DFT results

We ran r2SCAN meta-GGA on NaMnCl3 in R-3 (-1.5% biaxial strain in the (11-20) plane) and found that its lowest ω_opt(Γ) (< 0 if imaginary) is 87.34 cm⁻¹.
We ran r²SCAN+rVV10 on Ag3Ru4Te8SBr in Pmn21 and found that its crystallographic density Dx is 8.03 g/cc, its crystal binding energy relative to isolated atoms is 3.89 eV atom⁻¹ and its density of states at the Fermi level is 0.018 per eV per atom.
When an oxygen vacancy defect (VO) in MgPd2PtO6 in No. 65 (Wyckoff position 8p at (0.21, 0.37, 0)) is calculated with r²SCAN with HSE06 band edges, the emission linewidth at room temperature for electron capture by the 0 charge state is 0.20 eV.
We ran r2SCAN meta-GGA on LiAlB14 in No. 74 and found that its B/G is 1.00, its longitudinal sound velocity vL is 13.6 km s⁻¹, its S-wave velocity VS is 8.91 km s⁻¹, its average speed of sound is 9.76 km s⁻¹, its Debye characteristic temperature is 1476 K and its minimum lattice contribution to the thermal conductivity is 4.5 W m⁻¹ K⁻¹.
When V2OF5 in No. 5 is calculated with HSE06 hybrid DFT, the largest unsigned sphere-projected magnetic moment among vanadium sites is 1.47 μ_B and the largest unsigned sphere-projected magnetic moment among oxygen sites is 0.17 μ_B.
We ran r²SCAN+rVV10 on Er6MnTe2 in No. 189 and found that its formation energy from the elements is -0.7 eV atom⁻¹.
We ran anisotropic Eliashberg theory in r²SCAN on GaTi3N2 in No. 194 and found that its anisotropic Eliashberg Tc with the r2SCAN functional (incl. SOC correction, if any) is 5.9 K.
When scandium incorporated on the titanium sublattice (ScTi) in TiRhAs in No. 62 (1-in-8 replacement) is calculated with HISS, the density of states within about 0.4 eV of the Fermi energy is 0.286 states/eV per atom.
When LaPdSi2 in No. 63 is calculated with r2SCAN meta-GGA, the formation energy from the elements is -0.9 eV atom⁻¹.
We ran r2SCAN meta-GGA on AgZnAl in No. 156 and found that its imaginary part of the interband dielectric function at 3 eV is 9.3 and its imaginary part of the interband dielectric function at 5 eV is 2.1.
We ran r²SCAN with HSE06 band edges on chlorine incorporated on the oxygen sublattice (ClO) in PoO2 in No. 225 (remark: further charges may be stable) and found that its (+1/0) donor level below the conduction band is 0.00 eV.
We ran r²SCAN+rVV10 shifted to the HSE06 gap on C9H15N9OZn in No. 9 and found that its long-wavelength limit of the optical refractive index n∞ is 1.64, its ion-clamped dielectric constant is 2.68, its refractive index at 589 nm is 1.66, its static electronic birefringence is 0.085, its birefringence at a wavelength of 589 nm is 0.089 and its Abbe number is 49.